Simulation summary

With DFT (r2SCAN), we obtain for hexagonal ThNi2H2 (P6/mmm) an energy above hull of 78 meV/atom, a cohesive energy of 4.37 eV/atom, a states at Fermi level of 0.47 per eV per atom, an unenhanced Sommerfeld coefficient of 5.50 mJ/(mol K²), a density of 10.33 g/cm³ and a formation energy with spin-orbit coupling of -0.394 eV/atom.